DFT results

r2SCAN run on tetragonal iron digermanide in No. 123, alternating spin-up and spin-down (100) planes finished: volume = 14.7 Å³ per atom
SCAN run on perovskite calcium manganate in No. 62 finished: ρ_calc = 4.67 g/cm³